First-principles data

We ran r2SCAN meta-GGA on MgSnSr (No. 189) and found that its electrons per atom (filled shells, Sn 5s) is 1.7, its band centre from the Fermi level (filled shells, Sn 5s) is -7.30 eV, its electrons per atom (filled shells, Sn 5p) is 4.4 and its band centre from the Fermi level (filled shells, Sn 5p) is -1.79 eV. We ran SevenNet-0 (machine-learned potential) on BaBiLaO6Zr (No. 146) and found that its lowest optical phonon at the zone centre (negative if imaginary) is 79.16 cm⁻¹. We ran r²SCAN+U on Cr4NbNi3O12 (No. 1) and found that its energy above competing phases is 37 meV/atom. When CrNTi (No. 129) (double counting: following, bands: pbesol, kelvin: 600) is calculated with PBEsol+DMFT at 600 K, paramagnetic, the paramagnet's gap by DMFT is 0.0 eV, the mass enhancement by DMFT is 1.30, the electronic heat capacity coefficient γ by DMFT, per formula unit is 6.6 mJ/(mol K²), the paramagnet's largest lasting local moment along one axis by DMFT is 0.30 μB and the largest instantaneous local moment along one axis by DMFT is 2.02 μB. We ran r²SCAN+rVV10 on Y6SnAs2Te3 (C2/m) and found that its resistivity times mean free path along worst axis is 34.6 ×10⁻¹⁶ Ω m². We ran r2SCAN meta-GGA on InRh4Ti5 (No. 123) and found that its shear modulus is 62.7 GPa, its Young's modulus is 166 GPa, its Poisson ratio is 0.33, its density is 8.10 g/cm³, its hydrostatic bulk modulus is 159 GPa and its universal anisotropy index is 0.41. When Ba vacancy in CaAl2Si2-type BaCd2As2 (P-3m1) is calculated with r²SCAN+rVV10 with HSE06 band edges, the transition level above valence band (0/-1) is 0.01 eV, the transition level below conduction band (0/-1) is 0.97 eV, the transition level above valence band (-1/-2) is 0.05 eV and the transition level below conduction band (-1/-2) is 0.93 eV. When F64Sb16TeZn7 (No. 12) is calculated with rev-vdW-DF2, the volume is 15 Å³/atom. When GePtSm (No. 62) is calculated with r2SCAN meta-GGA (remark: metallic, and in good metals electrons carry most of the heat), the electronic thermal conductivity by Wiedemann Franz at 300 K is 14 W/(m K), the bulk over shear modulus is 2.16, the longitudinal sound speed is 4.16 km/s, the transverse sound speed is 2.23 km/s, the mean sound speed is 2.49 km/s, the Debye temperature is 272 K and the minimum lattice thermal conductivity is 0.65 W/(m K). When BiCu2O6P (No. 62) is calculated with r2SCAN meta-GGA, the energy above hull is 30 meV/atom, the cohesive energy is 4.58 eV/atom, the density is 6.44 g/cm³ and the formation energy with spin-orbit coupling is -1.485 eV/atom. We ran r²SCAN+rVV10 shifted to the HSE06 gap on CeS4SmTl2 (No. 10) (remark: 4f levels left out) and found that its calculated onset above band gap is 0.27 eV, its onset of direct absorption at 10 per μm is 4.81 eV, its direct absorption at 589 nm is 0.00 per μm and its efficiency of an ideal solar cell 0.5 μm thick by direct absorption is 7.8 %. We ran r²SCAN+rVV10 with HSE06 band edges on MoTe2 monolayer in contact with Ni (111) (remark: this method failed a lab check: a barrier's change between two contacts, against spectra) and found that its electron barrier is 0.697 eV and its hole barrier is 0.679 eV. We ran r2SCAN meta-GGA on the (100) facet of Pt3RuSc4 (No. 123) (RuPt3 termination above 4 Sc) and found that its work function is 4.7 eV. When amorphous Ge22Sb48Te30 (at.%) is calculated with r²SCAN with HSE06's shift (remark: a learned potential made the glass), the refractive index at 1550 nm is 5.526. When K2Li14Pb3O14 (Immm) (at 300 K) is calculated with r2SCAN meta-GGA, the median free path (heat carriers) is 29 nm, the median speed (heat carriers) is 2.7 km/s and the median lifetime (heat carriers) is 9.1 ps. We ran r²SCAN+rVV10 on RbAgCl2 (Cmcm) and found that its electron mass (along a) is 0.37 m_e, its electron mass (along c) is 0.45 m_e and its electron mass (along b) is 0.46 m_e. When Ba2Ag5BiS6 (C2/m) is calculated with r²SCAN shifted to the HSE06 gap, the refractive index at 589 nm (at 26° from a) is 2.89, the refractive index at 589 nm (along b) is 2.93 and the refractive index at 589 nm (at 31° from c) is 3.21. When Cu4Zn4Zr3 (No. 12) is calculated with r2SCAN meta-GGA, the interband ε2 (3 eV) is 12 and the interband ε2 (5 eV) is 10. We ran r2SCAN meta-GGA on Cu2O5P (No. 58) and found that its electron density of states mass is 9.0 m_e, its effective density of conduction states at 300 K is 6.8e+20 per cm³, its distance to the next conduction band of its spin is 0.00 eV, its hole mass is 2.7 m_e, its hole density of states mass is 3.1 m_e and its effective density of valence states at 300 K is 1.4e+20 per cm³. When Co2CrIr (No. 40) is calculated with r2SCAN meta-GGA, the magnetisation is 0.24 T and the spin polarisation at Fermi level is -40 %. When tetragonal ZrO2 (100) deposited on orthorhombic Cs2P3 (100) is calculated with r²SCAN+rVV10, the work of separation is 0.67 J/m², the shortest distance across is 2.75 Å and the interface dipole is 0.79 eV. We ran r2SCAN meta-GGA on Co2LaRu (No. 160) and found that its states at the Fermi level is 0.57 per eV per atom. When Ag2Al2SSe3 (No. 5) is calculated with r2SCAN meta-GGA, the energy of formation is -0.8 eV/atom. When CsNpO6U (No. 74) is calculated with r²SCAN+U, the energy above hull is 34 meV/atom and the density is 6.70 g/cm³.